First-principles data

## La2OsRu2Ni (C2/m)
optPBE-vdW results
cell volume: 225.9 Å³
number of atoms in the cell: 12
volume per atom: 18.82 Å³

## La4O (Pm-3m)
PET-OMat-S (machine-learned potential) results
cell volume: 140.3 Å³
number of formula units Z: 1
volume per atom: 28.07 Å³

## KNiMoF6 (F-43m)
r2SCAN+U results
volume of the unit cell (Z = 4): 535.3 Å³
volume per atom: 14.87 Å³

## InAlPSb (Pmm2)
r2SCAN+D4 results
unit cell volume: 107.9 Å³
number of formula units Z: 1
volume per atom: 26.97 Å³

## Hg3ZnSe4 (R3m)
SG4 results
unit-cell volume (hexagonal axes): 654.6 Å³
number of formula units Z: 3
volume per atom: 27.28 Å³

## Cs2TaNbO6 (R3m)
DFT-LDA results
conventional cell volume (hexagonal axes): 416.3 Å³
number of formula units Z: 3

## Sr2TaO3N (Immm)
r²SCAN results
conventional cell volume (14 atoms): 205.5 Å³

## NdZnSn (P63/mmc)
r²SCAN results
unit cell volume: 297.4 Å³
number of formula units Z: 4

## SnGe3O8 (Cmmm)
r²SCAN results
conventional cell volume: 240.5 Å³
number of atoms in the cell: 24
volume per atom: 10.02 Å³

## ZrCuGa2 (P4/nmm)
r2SCAN+rVV10 results
cell volume V: 130.7 Å³
number of atoms in the cell: 8

## YGaH6 (R-3m)
PET-OMat-S (machine-learned potential) results
unit-cell volume (hexagonal axes, Z = 3): 202.2 Å³

## CsCrO2 (Pnma)
r²SCAN results
volume of the unit cell (Z = 4): 300.5 Å³

## Ga3VO7 (C2)
r²SCAN results
unit cell volume: 234.5 Å³
number of atoms in the cell: 22

## NbC2 (P6/mmm)
GGA-PBEsol results
cell volume V: 26.24 Å³
number of formula units Z: 1

## Cd5S2Se3 (C2)
r2SCAN+rVV10 results
volume of the unit cell: 539.7 Å³
number of atoms in the cell: 20

## Sc2GaN3 (P-3m1)
GGA-PBE results
volume of the conventional unit cell: 65.65 Å³
number of formula units Z: 1